r²SCAN+rVV10 predicts that V2P4S13 (No. 2) has a paramagnetic Curie–Weiss temperature of 46 K.
PBE0 gives interstitial O in HfO2 (Pca21) (remark: the host may rearrange around O_i(+2)) a (2+/0) transition level above the valence band of 1.32 eV.
r²SCAN+U+rVV10 predicts that KMnBr3 (Pnma) has a net magnetic moment μ of 0.0 μB per atom.
PBE0 predicts that ZnGa2Te2Se2 (No. 5) has a bulk modulus B of 37 GPa.
r²SCAN + SOC predicts that SrZnSnF6 (No. 149) has an energy separation of the spin-split valence bands of 1 meV, an energy separation of the spin-split conduction bands of 0.00 meV and a spin-splitting coefficient αCB of 0.07 eV Å.
DFT-r2SCAN gives Mg2Ru5GeB2 (No. 127) a Ge quadrupolar coupling constant CQ (absolute value) of 33.8 MHz, a max. NQR freq. (Ge) of 5.63 MHz, a principal component of the electric field gradient at the boron site of 0.34 ×10²¹ V/m², an EFG asymmetry (B) of 0.24, a B quadrupolar coupling constant CQ (absolute value) of 0.331 MHz and a max. NQR freq. (B) of 0.167 MHz.
DFT-r2SCAN gives Sr2Pd6As5 (No. 139) a reflection dip wavelength λ_dip of 740 nm and a dip reflectivity R_dip of 47 %.
HSE06 + SOC gives the InxAl1−xAs (x = 0.125)–In0.0625Al0.125Ga0.8125As heterointerface on GaAs(001) a CBO (In0.0625Al0.125Ga0.8125As − In0.125Al0.875As) of -0.128 eV, a VBO (In0.125Al0.875As − In0.0625Al0.125Ga0.8125As) of -0.382 eV, a calculated energy gap of In0.125Al0.875As of 1.869 eV and a calculated energy gap of In0.0625Al0.125Ga0.8125As of 1.359 eV.
DFT-r2SCAN gives Fe2Pd2Pt (No. 71) an Im ε_inter at ħω = 3 eV of 15 and an Im ε_inter at ħω = 5 eV of 5.9.
DFT (LDA) predicts that neutral Ni on the Zr site in Zr3PdNiCuAl3 (No. 174) (pure-element reservoirs, 27-atom supercell) (remark: doubtful: it includes the strain energy of another functional's geometry) has an energy of formation of 2.3 eV.
DFT-HSE06 predicts that ZrS2 (zirconium disulphide) (No. 87) has a calculated electronic band gap of 2.0 eV. Experiment gives ZrS2 (phase not stated) a band gap of 1.68 eV (single crystal, 298 K, indirect, E perpendicular to c, optical transmission).
r²SCAN+rVV10 gives PdCoO2(01-15) (R-3m) on a TaC(100) (Fm-3m) substrate a work of separation W_sep of 2.19 J/m^2, a minimum interfacial distance of 2.03 Å and a ΔΦ (PdCoO2 relative to TaC) of 0.591 eV.
DFT-r2SCAN predicts that Ca12MgCu5 (No. 71) has an electron population outside the atomic regions per formula unit of 0.52.
r²SCAN + SOC predicts that Tb2MgGe2 (P4/mbm) (remark: The undoped crystal's own electrons and holes change the coefficient by 10 μV/K or more up to 10²¹ per cm³ at 300 K, up to 10²¹ at 600 K and up to 10²¹ at 900 K, and the second set's often at heavier doping and lower temperature too. Those values hang on the overlap, and on giving electrons and holes the same relaxation time. r2SCAN can close a real gap. In the DFT code and without spin-orbit coupling, HSE06 gives these bands no gap) has an intrinsic electrical conductivity divided by the relaxation time at 300 K of 140 ×10¹⁸ per Ω m s, an intrinsic electrical conductivity divided by the relaxation time at 600 K of 140 ×10¹⁸ per Ω m s and an intrinsic electrical conductivity divided by the relaxation time at 900 K of 140 ×10¹⁸ per Ω m s.
r²SCAN+rVV10 predicts that Sr2Pt2Cd (No. 71) has a bulk modulus B of 73 GPa.
DFT-r2SCAN predicts that Ti5Sn3S (No. 193) has a reflectance at 450 nm of 45 %, a reflectance at 550 nm of 45 %, a reflectance at 633 nm of 51 % and a reflectance at 650 nm of 51 %.
DFT-r2SCAN predicts that B2 potassium fluoride has an electron polaron coupling constant α of 4.60, a stabilisation energy of the electron polaron of 197 meV, a m*_pol (electron) of 1.6 m_0 and a mean energy of the longitudinal polar phonons of 40 meV.
DFT-r2SCAN gives Ni7Pt5 (No. 12) a DOS at EF of 0.83 per eV per atom.
DFT-PBEsol gives orthorhombic TiPd martensite a lowest zone-centre optic mode frequency (negative when imaginary) of 79.47 cm-1.
r²SCAN shifted to the HSE06 gap predicts that Li2CuCl4 (C2/m) has an index of refraction at 589 nm for light polarized 42° from the c-axis of 1.72, a real part of the refractive index for E ∥ b at 589 nm of 1.91 and an index of refraction at 589 nm along a principal axis tilted 46° from a of 1.94.
DFT-HSE06 predicts that RbC (No. 189) (same cell size and shape as CsC) has a calculated electronic band gap of 4.6 eV.
DFT-r2SCAN gives Ag2SiS3 (No. 36) (remark: without LO-TO splitting) a highest Γ-point phonon frequency of 569 cm-1.
DFT-r2SCAN predicts that FeSbTe (No. 14) has an average Bader charge of Fe of 0.19 e, an average Bader charge of Sb of 0.11 e and an average Bader charge of Te of -0.30 e.
r²SCAN+rVV10 gives KCdAs (P4/nmm) a F_vib(50 K) of 20 meV per atom, a F_vib(100 K) of 14 meV per atom, a F_vib(200 K) of -13 meV per atom, a F_vib(298 K) of -51 meV per atom, a F_vib(600 K) of -213 meV per atom and a F_vib(1000 K) of -487 meV per atom.